{"compound": "non-crystalline (Ta2O5)0.587(TiO2)0.413", "method": "r2SCAN+rVV10", "remark": "a learned potential made the glass", "mass per unit volume [g/cm^3]": 6.852, "Young's modulus E [GPa]": 98.319, "average coordination number of the cations": 5.648, "average bond length [Å]": 1.952, "formation energy [eV per atom]": -3.086}
{"compound": "Cu2ScGe2", "space_group": "#139", "method": "r²SCAN", "resistivity–mean free path product along the worst axis [×10⁻¹⁶ Ω m²]": 22.0}
{"compound": "NaLiSn2F6", "space_group": "R3", "method": "GGA-PBEsol", "bulk modulus B [GPa]": 18}
{"compound": "szaibelyite (Mg2B2O6H2)", "method": "r2SCAN shifted to the HSE06 gap", "long-wavelength refractive index": 1.60, "ε_inf": 2.58, "index of refraction n for 589 nm light": 1.62, "double refraction at long wavelengths": 0.069, "birefringence at 589 nm": 0.071, "reciprocal dispersive power": 83, "lab value": "refractive index = 1.649 (szaibelyite, at 589 nm, single value)"}